DFT results

GaCrTe3 [P21/m] / r2SCAN+rVV10 / calculated layer band gap 0.23 eV / calculated layer band gap with spin-orbit coupling 0.23 eV
ThSe₂Cl₂ [No. 12] / r2SCAN+rVV10 / calculated layer band gap 2.27 eV / calculated layer least direct gap 2.30 eV / calculated layer band gap with spin-orbit coupling 2.24 eV
PaAgCl₆ [No. 12] / DFT-HSE06 / calculated layer band gap 3.08 eV
MoO₃ [No. 11] / DFT-HSE06 / calculated layer band gap 3.15 eV